- Na₄Mn₂O₅ (No. 70), at T = 600 K: r2SCAN+U median group velocity of heat-carrying phonons along the direction of lowest thermal conductivity 2.8 km/s, median τ of heat-carrying phonons along the direction of lowest κ 2.3 ps
- A-lanthanum sesquioxide, substitutional Ge on the La site (Ge_{La}): hybrid DFT (HSE06) total magnetic moment in charge state +1 0 Bohr magnetons, total magnetic moment in charge state -1 0 Bohr magnetons, total magnetic moment in charge state -3 0 Bohr magnetons
- Ca2MgAs2 (Cmc21): HSE06 + SOC 900 K thermoelectric power (TEP) without doping -474 μV/K
- CuMg₂InS₄ (No. 121), mobile electrons: r2SCAN + SOC maximum power factor divided by relaxation time at 300 K 1.9 ×10¹⁰ W/(m K² s), maximum power factor divided by relaxation time at 600 K 5.2 ×10¹⁰ W/(m K² s), maximum power factor divided by relaxation time at 900 K 9.3 ×10¹⁰ W/(m K² s)
- NH4CdBr3 (Pnma): r2SCAN+rVV10 me* 0.34 m_0
- LaY₂N₃ (No. 12): HSE06 + SOC intrinsic Seebeck coefficient at 600 K with DOS scattering -770 μV/K, intrinsic Seebeck coefficient at 900 K with DOS scattering -573 μV/K
- BaSbO2Cl (Cmcm): DFT (r2SCAN) average Bader volume per Ba atom 24.7 Å3, average Bader volume per Sb atom 20.3 Å3, average Bader volume per O atom 14.7 Å3, average Bader volume per Cl atom 30.8 Å3
- BaSr₂(BO₃)₂ (No. 12): DFT (r2SCAN) C11 147 GPa, C12 23.9 GPa, C13 26.8 GPa, C22 157 GPa, C23 39.3 GPa, C33 44.8 GPa
- LaY₇O₁₂ (No. 15), oxygen 1s core state: hybrid DFT (HSE06) binding energy relative to the valence band maximum 525.99 eV
- Bi₂NiGeO₆ (No. 146): r2SCAN+U valence-band separation Ev1 − Ev2 within the VBM spin channel 0.06 eV
- Ra₂Sn (No. 225): DFT (r2SCAN) me* 0.21 m_0
- Ag2CdPbTe4 (I-42m): PET-OMat-S (machine-learned potential) lowest optical phonon frequency at Γ (imaginary shown as negative) 27.88 1/cm